Calculated properties

Cu₂SiSe₃ in P2₁/c
functional: r²SCAN+rVV10
cell volume: 487.7 Å³
number of atoms in the cell: 24

Zr3In in P63/mmc
functional: OFR2
unit cell volume: 175.6 Å³
number of atoms in the cell: 8
volume per atom: 21.95 Å³

MoSTe in Cm
functional: PBE+D3(BJ)
cell volume V (Z = 4): 253.0 Å³

tetragonal nickel rhodite
functional: r2SCAN meta-GGA
unit cell volume: 306.6 Å³
number of formula units Z: 4

Mn2Fe2Co in R-3m
functional: MEAM (force field)
unit-cell volume (hexagonal axes, Z = 3): 178.6 Å³

Ba₂UCmO₆ in Fm3̄m
functional: r²SCAN+U
volume of the conventional unit cell (40 atoms): 699.6 Å³

B2 zirconium(III) nitride
functional: r2SCAN meta-GGA
conventional cell volume (2 atoms): 22.64 Å³

CuInO₃ in R3m
functional: CHGNet 0.3.0 (machine-learned potential)
unit cell volume (hexagonal axes): 175.9 Å³
number of atoms in the cell: 15

GeSiO₄ in I4̄
functional: LDA+U
cell volume: 165.9 Å³
number of formula units Z: 2
volume per atom: 13.82 Å³

Ba₂MgF₆ in P3̄m1
functional: HSE06 hybrid DFT
volume of the conventional unit cell (Z = 1): 129.8 Å³

NaLaMg₄P₄ in P2/c
functional: r2SCAN meta-GGA
volume of the unit cell (20 atoms): 445.4 Å³

P in P42/mnm
functional: r²SCAN+D3(BJ)
cell volume V: 73.34 Å³
number of atoms in the cell: 4
volume per atom: 18.33 Å³